| compound | functional | remark | κ$_{AF}$(600 K) [W/m-K] |
|---|---|---|---|
| a-In-Ga-W-O (cation ratio In:Ga:W = 50:31:19) | r²SCAN+rVV10 | a learned potential made the glass; this method failed its lab check; its conductivities tend to be low | 0.753 |
| a-In-Ga-Zn-Al-O (cation ratio In:Ga:Zn:Al = 67:14:11:8) | r²SCAN+rVV10 | a learned potential made the glass; this method failed its lab check; its conductivities tend to be low | 0.879 |